DFT results

| compound | space group | method | result |
|---|---|---|---|
| CuBa2Fe2N3 | C2/c | DFT-r2SCAN | calculated minimum direct energy gap 0.728 eV |
| Ti3FeTe6 | R-3 | PBEsol+DMFT | largest long-lived d-shell local moment in the paramagnetic state 1.318 μB; maximum short-time (τ = 0) d-shell moment 2.052 μB; quasiparticle mass renormalization 1.834 |